1. Hg4ZnSe5 (space group R3m): r²SCAN λ (r2SCAN, 0.1 holes/atom) 0.27, logarithmic average phonon frequency ω_log at 0.1 holes per atom in r2SCAN 4.4 meV, r2SCAN superconducting transition temperature from anisotropic theory with 0.1 holes per atom 0.0 K, SC transition temperature (r2SCAN, hole-doped, 0.1 h⁺/atom) 0.0 K
2. CdHg2Mg2Te5 (space group No. 160): PET-OMAD-S (machine-learned potential) ΔEf -0.46 eV/atom